DFT results

Compound; Symmetry; System; Functional; Remark; Largest atomic spin magnetic moment [μ_B]
MnSe (manganese selenide); P63/mmc; (11-20) surface plane, film thickness 9.4 Å; HSE06 hybrid DFT; not the ground state; 4.413